{"compound": "calcite-type CdCO3", "method": "BEEF-vdW", "bulk modulus [GPa]": 84, "experiment": "bulk modulus 97 GPa"}
{"compound": "Ga4As3P", "space_group": "#215", "method": "r2SCAN", "bulk modulus [GPa]": 76}
{"compound": "YRu4B4", "space_group": "P42/n", "method": "r2SCAN", "bulk modulus [GPa]": 245}
{"compound": "KSbI4", "space_group": "#12", "method": "r²SCAN+D3(BJ)", "bulk modulus [GPa]": 12}
{"compound": "Sc5Nb3Fe6Be9Al", "space_group": "#160", "method": "PBEsol", "bulk modulus [GPa]": 139}
{"compound": "Ta2W3Mn", "space_group": "R-3m", "method": "MACE-MPA-0 (machine-learned potential)", "bulk modulus [GPa]": 271}
{"compound": "fluorite-type AuGa2", "method": "revTPSS", "bulk modulus [GPa]": 90}
{"compound": "HfPd2Ag", "space_group": "#123", "method": "r2SCAN", "bulk modulus [GPa]": 158}
{"compound": "SrAg2GeF8", "space_group": "P2/m", "method": "r2SCAN", "bulk modulus [GPa]": 46}
{"compound": "Nb2O2F3", "space_group": "C2/c", "method": "r²SCAN+rVV10", "bulk modulus [GPa]": 108}
{"compound": "Cd2TeSe", "space_group": "#122", "method": "r²SCAN+rVV10", "bulk modulus [GPa]": 48}
{"compound": "PaAl3", "space_group": "#194", "method": "PBEsol", "bulk modulus [GPa]": 103}